Simulation summary

A pair made of gallium incorporated on the zirconium sublattice and an oxygen monovacancy in monoclinic zirconium oxide was studied in r2SCAN meta-GGA, where its metastable (+/0) level relative to the valence band maximum equals 3.43 eV and its metastable (0/-) level relative to the valence band maximum equals 2.53 eV. Within HSE06 hybrid DFT, MgGeP2 in I-42d is found to have a κph(300 K) along a from HSE06 Boltzmann transport calculations of 23.16 W/(m·K), a BTE-calculated LTC along the b axis at 300 K using HSE06 of 23.16 W/(m·K), a c-axis κl at T = 300 K obtained by solving the BTE at the HSE06 level of 26.33 W/(m·K), a HSE06 BTE mean free path Λ50 at 50% thermal conductivity accumulation at 300 K of 207.8 nm, a directionally averaged lattice thermal conductivity κL of the isotopically pure crystal at 300 K from the HSE06 phonon BTE of 25.56 W/(m·K) and a fractional four-phonon scattering rate Γ4/Γ_tot of heat-carrying phonons at 300 K from the HSE06 Boltzmann transport equation (BTE) of 6.4 %. Within r2SCAN meta-GGA, Y4CuTe3 in Cmmm is found to have a K0 of 61 GPa. Within r2SCAN meta-GGA, Ag5AuSn in C2/c is found to have a DOS(EF) of 0.29 per eV per atom. Within r2SCAN meta-GGA, Ba2MgAu3As4 in P-4m2 is found to have a real part of the dielectric constant at a wavelength of 633 nm of 5.1 and an ε″(633 nm) of 12. NaBaSbSe3 in P21/c was studied in r2SCAN+rVV10, where its electron effective mass m* equals 0.47 m₀. BaY2F8 (BYF) in P4/mmm (absolute temperature 300 K) was studied in r2SCAN meta-GGA, where its 100 × F_cubic/F_harmonic at classical thermal displacements equals 19, its percentage share of four-phonon interactions in the scattering of heat-conducting phonons equals 6 and its percentage of lattice thermal conductivity from wave-like tunnelling equals 8. Within r2SCAN+rVV10, CuAl5Te8 in C2 is found to have an elastic stiffness C11 of 73.6 GPa, an elastic stiffness C12 of 29.0 GPa, an elastic stiffness C13 of 11.1 GPa, an elastic stiffness C22 of 57.0 GPa, an elastic stiffness C23 of 28.7 GPa and an elastic stiffness C33 of 73.1 GPa. Within r2SCAN meta-GGA, Sr4O3 in Cmmm is found to have a calculated direct band gap of 0.27 eV. Zr2ZnN in Cmcm was studied in r2SCAN meta-GGA, where its ħω_p equals 3.2 eV, its root mean square electron velocity on the Fermi surface equals 0.35 ×10⁶ m/s, its logarithmic average phonon frequency ω_log equals 17 meV, its ħω̄_2 equals 27 meV, its Eliashberg function moment 2∫ω α²F(ω) dω equals 470 meV² and its λ-weighted median phonon energy equals 18 meV. melt-quenched amorphous Mo-Si (20 at.% Si, balance Mo) was studied in r2SCAN meta-GGA (remark: a learned potential made the glass; not converged), where its S(300 K) equals 0.9 uV/K. Ba2Ni5Si4 in C2/m was studied in r2SCAN meta-GGA, where its elastic stiffness C46 equals -15.0 GPa. Na2CaGe6O14 in C2 was studied in r2SCAN meta-GGA, where its ΔHf equals -2.02 eV/atom. Phosphorus incorporated on the silicon sublattice in cuspidine (Ca4Si2O7F2) (at (0.35, 0.69, 0.88) on a 4e lattice site) was studied in r2SCAN with HSE06 band edges, where its (+/-) level relative to the valence band maximum equals 4.99 eV and its (+/-) level's depth below the conduction band minimum equals 1.47 eV. Within DFT (PBEsol), Pd2AuTe6 in P-31m ((0001) biaxial strain, ε = -1.2%) is found to have an E(ε) − E(0) of 2.644 meV per atom and an average in-plane stress (tensile positive) of -1.423 GPa. YTa2O5N in Pc was studied in HSE06, on the structure from HSEsol, of the electrons alone, at long wavelengths, where its index of refraction calculated with HSE06 equals 2.231 and its HSE06 birefringence equals 0.036. AgAuAl2O4 in P-6m2 (pressure: 10 GPa) was studied in DFT-LDA, where its V/N equals 10.3 Å3/atom. Zr3NiCu2Al3 in P-62m was studied in rMS-RPBEl, where its ΔHf equals -0.56 eV/atom. InSnSb in P63mc was studied in r2SCAN+rVV10, where its real part of the dielectric constant at a wavelength of 633 nm equals -23 and its ε″(633 nm) equals 30. Ni2PdCu3 in R-3m was studied in r2SCAN with spin–orbit coupling, where its spin part of the magnetisation equals 0.22 T. Mg2Zn2STe2Se in Pm was studied in r2SCAN meta-GGA, where its lowest zone-centre optic mode frequency (negative when imaginary) equals 43.88 cm-1. MgRhIrIn in F-43m was studied in r2SCAN meta-GGA, where its elastic stiffness C11 equals 252 GPa, its elastic stiffness C12 equals 129 GPa and its elastic stiffness C44 equals 106 GPa. Within r2SCAN meta-GGA, a dilute Cu solute in Ru9Zn7Sb8 in Fm-3m (remark: it replaces Ru; with a chemical potential of -0.12 eV for the replaced atom) is found to have an enthalpy of dissolution of the solute from its elemental form of -0.44 eV. Within r2SCAN meta-GGA, MgNb2Rh3Bi3 in Cc is found to have a mean Bader effective charge QB of Mg of 1.61 e, a mean Bader effective charge QB of Nb of 1.28 e, a mean Bader effective charge QB of Rh of -1.20 e and a mean Bader effective charge QB of Bi of -0.19 e.